{"formula": "strontium palladium platinum arsenide (SrPdPtAs2)", "sg": "P21/c", "xc": "r²SCAN+rVV10, harmonic", "upper limit of the phonon spectrum calculated with vdW-corrected r²SCAN [cm⁻¹]": 232, "phonon entropy at 298 K from r²SCAN with van der Waals corrections [J/(mol K)]": 202.5, "ω of the most imaginary phonon mode (vdW-corrected r2SCAN, negative, 0 if absent) [cm⁻¹]": 0, "one-dimensional root-mean-square displacement of platinum at 0 K from dispersion-corrected r2SCAN [Å]": 0.03573, "r²SCAN average force constant of platinum [N/m]": 96, "square root of the one-axis MSD of platinum atoms at 298 K calculated with the r²SCAN functional [Å]": 0.099}
{"formula": "Y4NiTe2Se", "sg": "P2/m", "xc": "r²SCAN+rVV10", "E above hull [meV atom⁻¹]": 47, "E_coh [eV atom⁻¹]": 5.14, "density of states at the Fermi level [per eV per atom]": 0.51, "bare electronic specific heat coefficient γ [mJ/(mol K²)]": 9.60, "calculated density [g/cm3]": 5.95, "formation energy with SOC [eV atom⁻¹]": -1.383}
{"formula": "La2Mg2Te5", "sg": "P-4m2", "xc": "PET-MAD, harmonic, on a structure that the potential relaxed and DFT didn't", "edge ratio ν_high/ν_low of the lowest-lying vibrational band gap predicted by an ML potential (1 for a gapless spectrum)": 1.58, "ZPE (MLIP) [meV atom⁻¹]": 22.4, "S_vib (298 K, MLIP) [J/(mol K)]": 388.8}
{"formula": "intermetallic TaRu2Au", "sg": "P4/mmm", "xc": "r2SCAN meta-GGA", "E above hull [meV atom⁻¹]": 78, "E_coh [eV atom⁻¹]": 6.18, "density of states at the Fermi level [per eV per atom]": 0.51, "bare electronic specific heat coefficient γ [mJ/(mol K²)]": 4.80, "calculated density [g/cm3]": 15.92, "formation energy with SOC [eV atom⁻¹]": -0.220}
{"formula": "strontium iron titanium oxide (Sr3Fe2TiO9)", "sg": "P4/mmm", "xc": "r²SCAN+U", "E above hull [meV atom⁻¹]": 5, "density of states at the Fermi level [per eV per atom]": 0.07, "bare electronic specific heat coefficient γ [mJ/(mol K²)]": 2.4, "calculated density [g/cm3]": 5.40}
{"formula": "CuSnIrS4", "sg": "Imma", "xc": "r2SCAN meta-GGA", "heat capacity at 50 K and constant volume [J/(mol K)]": 35.0, "heat capacity at 100 K and constant volume [J/(mol K)]": 82.6, "heat capacity at 200 K and constant volume [J/(mol K)]": 136.5, "heat capacity at 298 K and constant volume [J/(mol K)]": 155.4, "heat capacity at 600 K and constant volume [J/(mol K)]": 169.4, "heat capacity at 1000 K and constant volume [J/(mol K)]": 172.9}
{"formula": "hafnium titanium oxide (HfTiO4)", "sg": "R3", "xc": "r²SCAN, harmonic, at constant volume", "r2SCAN harmonic phonon heat capacity at 298 K [J/(mol K)]": 111.0}
{"formula": "holmium hydride (HoH2)", "sg": "Fm-3m", "xc": "r2SCAN meta-GGA", "E above hull [meV atom⁻¹]": 0.0, "density of states at the Fermi level [per eV per atom]": 0.20, "bare electronic specific heat coefficient γ [mJ/(mol K²)]": 1.44, "calculated density [g/cm3]": 8.17, "lab value": "density 8.04 g/cm³ (fluorite)"}
{"formula": "h-TiAl2", "case": "pressure: 4.5 GPa", "xc": "PBEsol+DMFT", "γ [mJ/(mol K²)]": 3.048}
{"formula": "amorphous La0.5Nb0.37Ba0.13O1.805", "xc": "r²SCAN+rVV10", "remark": "a learned potential made the glass", "phonon entropy Sph (T = 300 K) [k_B per atom]": 2.90, "E_ZPE [meV atom⁻¹]": 58.7}
{"formula": "double perovskite Sr2CeIrO6", "xc": "r2SCAN meta-GGA", "E above hull [meV atom⁻¹]": 15, "E_coh [eV atom⁻¹]": 5.81, "density of states at the Fermi level [per eV per atom]": 0.16, "bare electronic specific heat coefficient γ [mJ/(mol K²)]": 3.7, "calculated density [g/cm3]": 7.10, "formation energy with SOC [eV atom⁻¹]": -2.659}
{"formula": "amorphous HfZrAlBaOxNy (Hf:Zr:Al:Ba = 53:26:13:8, O:N = 72:28)", "xc": "r²SCAN+rVV10", "remark": "a learned potential made the glass", "phonon entropy Sph (T = 300 K) [k_B per atom]": 2.42, "E_ZPE [meV atom⁻¹]": 68.7}
{"formula": "barium lanthanum selenide (Ba5La3Se8)", "sg": "R-3m", "xc": "r²SCAN+rVV10", "E above hull [meV atom⁻¹]": 33, "E_coh [eV atom⁻¹]": 5.16, "density of states at the Fermi level [per eV per atom]": 0.39, "bare electronic specific heat coefficient γ [mJ/(mol K²)]": 14.7, "calculated density [g/cm3]": 5.55}
{"formula": "thorium gold carbide (Th3AuC)", "sg": "Cmcm", "xc": "PBEsol+DMFT at 600 K with a fixed double counting", "magnetic-ion character at the poorer band edge in DMFT, set to 0 if gapless or if a wide band determines the gap [%]": 0.00, "electronic heat capacity coefficient by DMFT [mJ/(mol K²)]": 9.40}
{"formula": "Sc3Mg2Ir", "sg": "Cmmm", "xc": "r2SCAN meta-GGA", "E above hull [meV atom⁻¹]": 29, "E_coh [eV atom⁻¹]": 4.21, "density of states at the Fermi level [per eV per atom]": 0.59, "bare electronic specific heat coefficient γ [mJ/(mol K²)]": 8.34, "calculated density [g/cm3]": 5.05, "formation energy with SOC [eV atom⁻¹]": -0.439}
{"formula": "lanthanum palladium germanide (LaPd2Ge2)", "sg": "I4/mmm", "xc": "r2SCAN meta-GGA", "heat capacity at 50 K and constant volume [J/(mol K)]": 54.0, "heat capacity at 100 K and constant volume [J/(mol K)]": 94.0, "heat capacity at 200 K and constant volume [J/(mol K)]": 115.5, "heat capacity at 298 K and constant volume [J/(mol K)]": 120.5, "heat capacity at 600 K and constant volume [J/(mol K)]": 123.5, "heat capacity at 1000 K and constant volume [J/(mol K)]": 124.5}
{"formula": "barium silver oxide (BaAg2O2)", "sg": "I41/amd", "xc": "r²SCAN, harmonic, at constant volume", "r2SCAN harmonic phonon heat capacity at 298 K [J/(mol K)]": 112.0}
{"formula": "Sc4TiPd5", "sg": "P4/mmm", "xc": "r2SCAN meta-GGA", "E above hull [meV atom⁻¹]": 31, "E_coh [eV atom⁻¹]": 4.94, "density of states at the Fermi level [per eV per atom]": 0.76, "bare electronic specific heat coefficient γ [mJ/(mol K²)]": 17.9, "calculated density [g/cm3]": 7.23}
{"formula": "intermetallic Y2PdAg3", "sg": "Pmm2", "xc": "r2SCAN meta-GGA", "E above hull [meV atom⁻¹]": 86, "E_coh [eV atom⁻¹]": 3.89, "density of states at the Fermi level [per eV per atom]": 0.66, "bare electronic specific heat coefficient γ [mJ/(mol K²)]": 9.36, "calculated density [g/cm3]": 7.79}
{"formula": "CoAuCu3In", "sg": "P3m1", "case": "on the lattice of PdAuCu3In", "xc": "PBEsol+DMFT", "γ [mJ/(mol K²)]": 56.466}
{"formula": "intermetallic Ta3V (110) surface", "sg": "Fm-3m", "case": "9.1 Å thick layer", "xc": "PBEsol+DMFT", "γ [mJ/(mol K²)]": 17.748}
{"formula": "amorphous Hf49Al29Zr22 oxynitride with 45% N", "xc": "r²SCAN+rVV10", "remark": "a learned potential made the glass", "phonon entropy Sph (T = 300 K) [k_B per atom]": 2.21, "E_ZPE [meV atom⁻¹]": 74.1}
{"formula": "intermetallic Ti5Co8Rh2In5", "sg": "I4/mmm", "xc": "r²SCAN+DMFT at 600 K with a fixed double counting", "magnetic-ion character at the poorer band edge in DMFT, set to 0 if gapless or if a wide band determines the gap [%]": 0.00, "electronic heat capacity coefficient by DMFT [mJ/(mol K²)]": 104}
{"formula": "cobalt gold fluoride (CoAu2F8)", "sg": "C2/m", "xc": "r²SCAN+U+rVV10", "E above hull [meV atom⁻¹]": 131, "density of states at the Fermi level [per eV per atom]": 0.15, "bare electronic specific heat coefficient γ [mJ/(mol K²)]": 3.7, "calculated density [g/cm3]": 7.11, "formation energy with SOC [eV atom⁻¹]": -1.391}
{"formula": "BaCuSi2P3", "sg": "P21/m", "xc": "r2SCAN meta-GGA", "phonon entropy at 50 K [J/(mol K)]": 26.6, "phonon entropy at 100 K [J/(mol K)]": 70.7, "phonon entropy at 200 K [J/(mol K)]": 147.0, "phonon entropy at 298 K [J/(mol K)]": 203.7, "phonon entropy at 600 K [J/(mol K)]": 316.4, "phonon entropy at 1000 K [J/(mol K)]": 403.9}
{"formula": "niobium titanium oxide (NbTi2O6)", "sg": "P-31m", "xc": "PBEsol+DMFT", "γ [mJ/(mol K²)]": 22.023}
{"formula": "intermetallic Nb3Ti2Mo", "sg": "Amm2", "xc": "PBEsol+DMFT", "γ [mJ/(mol K²)]": 26.940}
{"formula": "SrRhZnGe2", "sg": "I-4m2", "xc": "r2SCAN meta-GGA", "E above hull [meV atom⁻¹]": 87, "E_coh [eV atom⁻¹]": 3.84, "density of states at the Fermi level [per eV per atom]": 0.51, "bare electronic specific heat coefficient γ [mJ/(mol K²)]": 6.05, "calculated density [g/cm3]": 6.87}
{"formula": "CsCeCu2As2", "sg": "P-3m1", "xc": "r2SCAN meta-GGA", "E above hull [meV atom⁻¹]": 0.0, "E_coh [eV atom⁻¹]": 3.81, "density of states at the Fermi level [per eV per atom]": 0.18, "bare electronic specific heat coefficient γ [mJ/(mol K²)]": 2.52, "calculated density [g/cm3]": 6.13}
{"formula": "intermetallic Sc2Cu3Ga", "sg": "Fmmm", "xc": "r2SCAN meta-GGA", "E above hull [meV atom⁻¹]": 55, "E_coh [eV atom⁻¹]": 4.11, "density of states at the Fermi level [per eV per atom]": 0.60, "bare electronic specific heat coefficient γ [mJ/(mol K²)]": 8.52, "calculated density [g/cm3]": 6.12}
{"formula": "RhCu2Zn", "sg": "I-4m2", "xc": "r2SCAN meta-GGA", "E above hull [meV atom⁻¹]": 53, "E_coh [eV atom⁻¹]": 3.84, "density of states at the Fermi level [per eV per atom]": 0.35, "bare electronic specific heat coefficient γ [mJ/(mol K²)]": 3.32, "calculated density [g/cm3]": 9.80}
{"formula": "titanium tantalum aluminum nitride (TiTaAlN)", "sg": "P-6m2", "xc": "r2SCAN meta-GGA", "E above hull [meV atom⁻¹]": 99, "E_coh [eV atom⁻¹]": 6.29, "density of states at the Fermi level [per eV per atom]": 0.39, "bare electronic specific heat coefficient γ [mJ/(mol K²)]": 3.68, "calculated density [g/cm3]": 8.35, "formation energy with SOC [eV atom⁻¹]": -1.038}